K2Si2O5 (Cc) was studied in GGA-PBEsol, where its unit-cell volume equals 1664 Å³, its number of atoms in the cell equals 108 and its volume per atom equals 15.41 Å³.
Mn2PBr (P3m1) was studied in rVV10, where its cell volume V equals 89.46 Å³ and its number of atoms in the cell equals 4.
Within LDA, O₆Pb₂TiZr (P4/mmm, tetragonal) is found to have a cell volume of 128.7 Å³, a number of formula units Z of 1 and a volume per atom of 12.87 Å³.
Cd₂CuInS₄ (I4̄2m, tetragonal) was studied in r²SCAN, where its volume of the unit cell equals 371.5 Å³, its number of atoms in the cell equals 16 and its volume per atom equals 23.22 Å³.
Al4PAs2Sb (I-42m) was studied in HSE06, where its conventional cell volume (16 atoms) equals 378.5 Å³.
SbScSe₂Te (Cm, monoclinic) was studied in r2SCAN+D3(BJ), where its cell volume V (Z = 4) equals 557.8 Å³.
AsCd₂N₃ (Cmc2₁, orthorhombic) was studied in GGA-PBEsol, where its unit-cell volume equals 333.8 Å³ and its number of formula units Z equals 4.
Within r²SCAN, Ni₂Rh₇ (P3̄1m, trigonal) is found to have a unit cell volume (9 atoms) of 118.9 Å³.
CsLuTe₂ (I4/mcm, tetragonal) was studied in r2SCAN+rVV10, where its unit cell volume equals 654.9 Å³, its number of formula units Z equals 4 and its volume per atom equals 40.93 Å³.
Within r²SCAN, AlTe (Fm3̄m, cubic) is found to have a conventional cell volume of 199.0 Å³, a number of atoms in the cell of 8 and a volume per atom of 24.87 Å³.
S₆TiW₂ (P6̄m2, hexagonal) was studied in rVV10, where its volume of the unit cell (9 atoms) equals 174.7 Å³ and its volume per atom equals 19.41 Å³.
Fe₄Pt₃ (I4/mmm, tetragonal) was studied in GGA-PBEsol, where its conventional cell volume (14 atoms) equals 184.5 Å³.
C4H7N3Te2 (P21/c) was studied in r2SCAN+rVV10 (remark: doubtful: the cells may differ in a second way, such as a distortion that only some of them made, so their differences needn't come from the stated change), where its unit cell volume equals 845.4 Å³, its number of atoms in the cell equals 64 and its volume per atom equals 13.21 Å³.
Na₂OSb₂Ti₂ (I4/mmm, tetragonal) was studied in revPBE, where its unit cell volume (14 atoms) equals 298.8 Å³.
Within PET-OMat-S (machine-learned potential), Cr₃MoO₈ (P2/m, monoclinic) is found to have a cell volume V of 126.5 Å³ and a number of atoms in the cell of 12.
Within MS2, antifluorite Rb2Se (Fm-3m) is found to have a conventional cell volume of 519.2 Å³ and a number of formula units Z of 4.
Within EAM (force field), Pt₅W (R32, rhombohedral) is found to have a unit cell volume (hexagonal axes, 18 atoms) of 282.1 Å³.
CaGaPd₂Si (P4/nmm, tetragonal) was studied in r²SCAN, where its unit cell volume (Z = 2) equals 180.6 Å³ and its volume per atom equals 18.06 Å³.
Ca₂HfP₂Sb₂Zr (P2/m, monoclinic) was studied in PET-MAD-S 1.6 (machine-learned potential), where its conventional cell volume equals 196.8 Å³ and its number of formula units Z equals 1.
Within rMS-RPBEl, β-O₃Te is found to have a unit cell volume (hexagonal axes, Z = 6) of 292.2 Å³.
Within vdW-DF2, HfRh3B (Pm-3m) is found to have a cell volume (5 atoms) of 75.18 Å³.
Ir₂PtTi₃ (P4/mmm, tetragonal) was studied in HSE06, where its volume of the conventional unit cell equals 89.59 Å³ and its number of formula units Z equals 1.
Within GGA-PBEsol, δ-Al₃Ni₂ (P3̄m1, trigonal) is found to have a volume of the unit cell of 67.47 Å³, a number of atoms in the cell of 5 and a volume per atom of 13.49 Å³.
FeHO₄P (P2₁, monoclinic) was studied in r2SCAN+U, where its volume of the unit cell (Z = 2) equals 148.3 Å³ and its volume per atom equals 10.59 Å³.
Within MACE-MPA-0 (machine-learned potential), Zr2FeBiTe2 (P-4m2) is found to have a volume of the unit cell (6 atoms) of 137.9 Å³.
Mo₂S₇SeW₂ (Pm, monoclinic) was studied in r2SCAN+D3(BJ), where its volume of the conventional unit cell equals 219.0 Å³, its number of formula units Z equals 1 and its volume per atom equals 18.25 Å³.
B₂O₆PbTi (R3̄, rhombohedral) was studied in HSE06, where its volume of the conventional unit cell (hexagonal axes) equals 343.5 Å³ and its number of formula units Z equals 3.
Within GGA-PBE, ordered Sc₀.₇₅In₀.₂₅N (C2/m, monoclinic) is found to have a conventional cell volume (16 atoms) of 189.7 Å³.
Within HSE06, Mo₂NbTa₄ (Cmmm, orthorhombic) is found to have a unit-cell volume of 247.8 Å³, a number of formula units Z of 2 and a volume per atom of 17.70 Å³.
Within r2SCAN+rVV10, Co₂GeLaP (I4mm, tetragonal) is found to have a conventional cell volume (Z = 2) of 161.2 Å³.
Within r²SCAN, NbO₃Rb (P4mm, tetragonal) is found to have a unit-cell volume (5 atoms) of 81.10 Å³.
α-Al₂O₄Sr was studied in GGA-PBEsol, where its cell volume V (28 atoms) equals 382.8 Å³.